Computed values

| Compound | Symmetry | Method | Magnetic moment [μB per formula unit] |
|---|---|---|---|
| orthorhombic CaMg7Te16O40 | P222 | HSEsol | 0.00 |
| tetragonal CuGa2AsS2 | I-4m2 | r2SCAN | 0.00 |